[r2SCAN+U+rVV10] Rb₃Cr₂Br₉ (space group P6₃/mmc): energy above the convex hull = 0.0 meV atom⁻¹, D_calc = 4.21 g/cm³
[r2SCAN+rVV10] Ca₂GeTe₃ (space group Immm): energy above the convex hull = 71 meV atom⁻¹, cohesive energy per atom = 3.90 eV per atom, D_calc = 4.89 g/cm³, formation energy with SOC = -1.228 eV per atom
[r2SCAN+U] BaLa2Co3O9 (space group P-3): average volume per atom = 11.6 Å3/atom
[r2SCAN] Sr₂NiIr₃Ge₄ (space group P4̄m2): shear modulus = 33.0 GPa, elastic modulus (E) = 91.0 GPa, Poisson's coefficient ν = 0.38, D_calc = 9.83 g/cm³, hydrostatic bulk modulus = 125 GPa
[r2SCAN+rVV10] AuF2 (space group Immm), at 300 K: wavenumber below which modes carry 50% of the heat in a polycrystal with 100 nm grains = 59 cm⁻¹, wavenumber below which modes carry 90% of the heat in a polycrystal with 100 nm grains = 152 cm⁻¹
[r2SCAN with spin–orbit coupling] SnNS (space group P21/c), electrons: thermoelectric power (TEP) at 900 K with doping of 1e+18 per cubic centimetre = -672 uV/K, thermoelectric power (TEP) at 900 K with doping of 1e+19 per cubic centimetre = -475 uV/K, thermoelectric power (TEP) at 900 K with doping of 1e+20 per cubic centimetre = -283 uV/K, thermoelectric power (TEP) at 900 K with doping of 1e+21 per cubic centimetre = -126 uV/K
[r2SCAN+rVV10 shifted to the HSE06 gap] C₁₀H₂₂O₂ (space group P2₁/c): n(589 nm) at 39° from the a axis = 1.59, refractive index at 589 nm at 43° to the c axis = 1.60, b-axis refractive index at 589 nm = 1.60
[r2SCAN+rVV10] TaTe2 (space group P63/mmc): monolayer total magnetic moment = 0.88 μB per formula unit, monolayer thickness excluding van der Waals radii = 3.65 Å, layer strain upon isolation from the bulk = -0.2 %, basal spacing of the crystal = 7.01 Å, minimum interlayer atom–atom distance = 4.00 Å
[r2SCAN+U+rVV10] CaCu₃Sn₄O₁₂ (space group Im3̄): total magnetic moment per atom = 0.15 μB/atom
[r2SCAN] La₂Fe₂Ge₂N (space group C2/m): largest sphere-integrated spin magnetisation = 2.45 μ_B
[r2SCAN] TbOsB4 (space group Pbam): shear modulus = 195 GPa, elastic modulus (E) = 464 GPa, Poisson's coefficient ν = 0.19, D_calc = 10.6 g/cm³, hydrostatic bulk modulus = 246 GPa, universal elastic anisotropy index = 0.05
[r2SCAN] SrBeGe₂O₆ (space group C2/c): energy above the convex hull = 59 meV atom⁻¹, cohesive energy per atom = 5.39 eV per atom, D_calc = 4.27 g/cm³